Computed values

According to r²SCAN, rhombohedral Ca1 La2 Ni2 Pt7 (R-3m) has an E_above_hull of 47 meV per atom, an E_coh of 5.78 eV atom⁻¹, a N(EF) of 0.49 per eV per atom, a Sommerfeld constant without mass enhancement of 13.9 mJ/(mol K²), a crystallographic density Dx of 13.63 g/cm3 and a formation energy per atom including spin-orbit coupling of -0.843 eV atom⁻¹.
At the PBEsol+DMFT level, the (001) surface of HoTiGe (P4/nmm) (7.6 Å film) shows a γ of 8.145 mJ/(mol K²).
According to r²SCAN, WFeIr2 (Pmmm) has an E_above_hull of 55 meV per atom, an E_coh of 6.95 eV atom⁻¹, a N(EF) of 0.58 per eV per atom, a Sommerfeld constant without mass enhancement of 5.48 mJ/(mol K²), a crystallographic density Dx of 18.37 g/cm3 and a formation energy per atom including spin-orbit coupling of -0.225 eV atom⁻¹.
At the r²SCAN level, orthorhombic Nb1 Sb1 Ti6 (Amm2) shows an E_above_hull of 43 meV per atom, an E_coh of 4.81 eV atom⁻¹, a N(EF) of 0.80 per eV per atom, a Sommerfeld constant without mass enhancement of 15.04 mJ/(mol K²), a crystallographic density Dx of 5.87 g/cm3 and a formation energy per atom including spin-orbit coupling of -0.178 eV atom⁻¹.